First-principles data

| Crystal | Space group | Functional | Result |
|---|---|---|---|
| Mg2AsPSe6 | R3 | HSE06+D3 | volume of the unit cell (hexagonal axes, 30 atoms) 743.5 Å³ |
| PbSbO3 | Pm-3m | GGA-PBE | volume of the unit cell (5 atoms) 75.68 Å³ |
| ScSi3N5 | P63/mmc | r²SCAN | volume of the unit cell (Z = 2) 178.4 Å³ |
| NbVN2 | P-6m2 | MS2 | volume of the unit cell (4 atoms) 38.76 Å³ |
| In2O | Fd-3m | WC | volume of the unit cell 1440 Å³; number of atoms in the cell 24 |
| Au2Ag6P | Immm | BEEF-vdW | volume of the unit cell 328.7 Å³; number of atoms in the cell 18; volume per atom 18.26 Å³ |
| Mg2CrNi5B2 | P4/mbm | GGA-PBE | volume of the unit cell 224.0 Å³; number of formula units Z 2; volume per atom 11.20 Å³ |
| IrAg2Zn6 | C2/m | SevenNet-l3i5 (machine-learned potential) | volume of the unit cell 273.0 Å³; number of atoms in the cell 18 |
| Ge4Te3Se | R3m | LDA | volume of the unit cell (hexagonal axes) 589.2 Å³; number of formula units Z 3 |
| AgCuNiSn | Ama2 | r²SCAN | volume of the unit cell (Z = 4) 240.8 Å³ |
| FeNiTe2 | P-3m1 | SevenNet-0 (machine-learned potential) | volume of the unit cell (4 atoms) 72.73 Å³ |
| I8BrCl3 | P1 | rVV10 | volume of the unit cell 468.5 Å³; number of formula units Z 1 |
| In4PN3 | Cm | r²SCAN | volume of the unit cell (16 atoms) 285.4 Å³; volume per atom 17.83 Å³ |
| Y2GeSiO7 | Cm | GGA-PBE | volume of the unit cell (Z = 2) 305.4 Å³ |
| Hf2TiSiO8 | Cmm2 | GGA-PBEsol | volume of the unit cell 255.8 Å³; number of formula units Z 2 |
| BaCaTi2O6 | P4/mmm | MACE-MPA-0 (machine-learned potential) | volume of the unit cell 124.3 Å³; number of formula units Z 1 |